Simulation summary

compound & symmetry & functional & result \\
\hline
AlZrC2 & R-3m, no. 166 & PET-OMat-S (machine-learned potential) & lowest zone-center optical phonon frequency (negative if imaginary) 173.4 1/cm \\
ε-titanium monoxide & - & DFT-PBEsol & electron-phonon resistivity at 300 K along the direction of highest conductivity 23.67 uOhm cm; ratio of the largest to the smallest principal resistivity 1.00; square-wire resistivity ρ (w = 8 nm, T = 300 K) 56.3 uOhm cm \\